compound; symmetry; case; method; DMFT bandgap E_g in the PM phase [eV]; m*/m_band (DMFT); γ_DMFT per f.u. [mJ/(mol K²)]; DMFT long-time local moment along one axis in the paramagnetic state, maximum over sites [Bohr magnetons]; largest equal-time local moment along one axis in DMFT [Bohr magnetons]
Li2 Ni7; P-31m, no. 162; double counting: fixed, kelvin: 600; PBEsol+DMFT at 600 K with a fixed double counting, paramagnetic; 0.0; 2.0; 78.1; 0.3; 1.02
2H-barium cobaltite; -; double counting: following, kelvin: 600; PBEsol+DMFT at 600 K, paramagnetic; 0.0; 2.9; 46.1; 0.9; 1.57